First-principles data

PbCrAsO₆ in P312; HSE06; calculated minimum direct band gap: 0.98 eV; calculated electronic band gap E_g with SOC included: 0.95 eV
MgCo2Ga2 in P4/mbm; r2SCAN; main component V_zz of the EFG tensor at Mg: 2.51 ×10²¹ V/m²; Mg-site field-gradient asymmetry parameter: 0.00; Mg quadrupolar coupling constant C_Q (absolute value): 12.1 MHz; highest-frequency Mg NQR line: 3.63 MHz; main component V_zz of the EFG tensor at Co: -4.60 ×10²¹ V/m²; Co-site field-gradient asymmetry parameter: 0.37
TiCr₂In in Fm3̄m; r2SCAN; net magnetic moment μ: 0.2 μ_B/atom
Ta0.222Cr0.778Si2 in P6222, random alloy; r2SCAN; volume per atom: 12 Å³ per atom
perovskite NaSbO3 in Pnma, at 300 K; r2SCAN; median mean free path of heat carriers: 28 nm; median phonon group velocity (heat-carrying modes): 3.6 km s⁻¹; median lifetime of heat-carrying phonons: 7.7 ps
HfPt₂Cu in P4/mmm; r2SCAN; Fermi-level DOS projected onto Hf 5d orbitals (per eV per Hf atom): 0.29; Fermi-level DOS projected onto Pt 5d orbitals (per eV per Pt atom): 0.11; Fermi-level DOS projected onto Cu 3d orbitals (per eV per Cu atom): 0.034
Li₂Sc₂TiS₆ in C2/m; r2SCAN; effective mass of electrons: 1.00 m₀
ScTaN₂ in P6₃/mmc, (112̄0) facet; r2SCAN (remark: on (11−20), with the saddle 1.18 eV below the gas); activation barrier E_a for dissociative adsorption of H₂O(g) calculated with the r2SCAN functional: 0.00 eV
Ru₄Be₃Si in P4/mmm, (1 1 1) facet; r2SCAN; surface energy γ: 2.5 J/m^2
HgSO₄·H₂O in Pna2₁, (2 0 1) facet; r2SCAN+rVV10; surface energy γ: 0.4 J/m^2
B2 CoAl in Pm-3m; HSE06; average DOS within approximately ±0.4 eV of the Fermi level: 0.227 states/eV per atom
Y₂Pt₆Si in C2/m; r2SCAN; electronic density of states at the Fermi level N(E_F): 0.34 per eV per atom